{"compound": "TaCo2Si2", "space_group": "#139", "method": "HSE12s", "density of states within about 0.2 eV of the Fermi level [states/eV per atom]": 0.315}
{"compound": "Ni2AuAl", "space_group": "F-43m", "method": "r²SCAN", "density of states within about 0.2 eV of the Fermi level [states/eV per atom]": 0.585, "mean Fermi velocity [10⁵ m/s]": 5.536}
{"compound": "VHf2S2Se4", "space_group": "#164", "method": "r2SCAN+D3(BJ)", "density of states within about 0.2 eV of the Fermi level [states/eV per atom]": 0.240, "spin polarisation near the Fermi level [%]": 77.30, "largest spin moment on one atom [μB]": 1.424}
{"compound": "Pd3Ca2O5", "space_group": "#65", "system": "pressure: 15 GPa", "method": "OFR2", "remark": "doubtful", "density of states within about 0.2 eV of the Fermi level [states/eV per atom]": 0.458}
{"compound": "NiCu5Cr2", "space_group": "#139", "method": "HSE06", "density of states within about 0.2 eV of the Fermi level [states/eV per atom]": 0.191, "spin polarisation near the Fermi level [%]": 26.68, "largest spin moment on one atom [μB]": 3.758}
{"compound": "cubic CuZrF6", "method": "PBEsol", "remark": "doubtful: the average over energy may be far from the value at the Fermi level itself, and can even change the other way", "density of states within about 0.2 eV of the Fermi level [states/eV per atom]": 0.497}
{"compound": "TiAl3-type InPd3", "space_group": "#139", "method": "r²SCAN", "density of states within about 0.2 eV of the Fermi level [states/eV per atom]": 0.370, "mean Fermi velocity [10⁵ m/s]": 7.056, "shear modulus (Hill average) [GPa]": 47.88, "Young's modulus (Hill average) [GPa]": 130.7, "elastic constant C11 [GPa]": 208.1, "elastic constant C12 [GPa]": 121.8}
{"compound": "SnCu4O5", "space_group": "#87", "method": "vdW-DF-cx", "density of states within about 0.2 eV of the Fermi level [states/eV per atom]": 0.538}